Computed values

DFT (r2SCAN) run on hexagonal NaMg11Hf11TiB48 (space group P6/mmm, No. 191) finished: cell volume V (72 atoms) = 707.0 Å³
EAM (force field) run on Fe2Co (space group P-6m2) finished: unit cell volume (Z = 2) = 68.71 Å³